crystal; symmetry; method; remark; magnetic moment [μB/formula unit]
tetragonal MnCoKAs₂; #119; PBEsol; another spin order may be lower; 1.46
Co4Rh; I4/m; PBEsol+SOC; -; 7.64